DFT results

r²SCAN gives a dilute solid solution of copper in orthorhombic C₃Mg₂N₇Sc₂Zr₆ in #65 a dilute heat of solution of Cu of 3.44 eV, a heat of solution of copper at its solubility limit of 3.58 eV and a ΔV per Cu atom of 0.6 Å3.